orthorhombic BaSrHfTiO6 (Pmmm) by SevenNet-0 (machine-learned potential) => unit cell volume (10 atoms) 136.0 Å³
cubic Co3ZnN (Pm-3m) by r²SCAN => unit cell volume (5 atoms) 51.45 Å³
tetragonal Dy5Pd2Cd (I4/mcm) by r²SCAN => volume of the unit cell (Z = 4) 813.8 Å³
orthorhombic BaPbSn2F8 (Imm2) by r²SCAN => unit-cell volume (Z = 2) 441.1 Å³, volume per atom 18.38 Å³
CsNaCl2 (R-3m) by LDA => volume of the conventional unit cell (hexagonal axes) 342.8 Å³, number of formula units Z 3
beta-AgI by r²SCAN => unit cell volume (4 atoms) 142.3 Å³
Zr3Al2O (P4132) by r²SCAN => cell volume (Z = 4) 400.0 Å³
monoclinic KEuGeS4 (P21) by revPBE => unit-cell volume 407.8 Å³, number of formula units Z 2
hexagonal YMgGe (P-62m) by r²SCAN => volume of the unit cell 198.7 Å³, number of atoms in the cell 9
monoclinic CuCd(OH)4 (P21) by r²SCAN+rVV10 => unit cell volume 173.4 Å³, number of atoms in the cell 20, volume per atom 8.670 Å³
cubic MgS (F-43m) by r²SCAN => cell volume 180.7 Å³, number of formula units Z 4
orthorhombic Li2TaO3 (Immm) by r²SCAN+rVV10 => unit cell volume (Z = 2) 108.1 Å³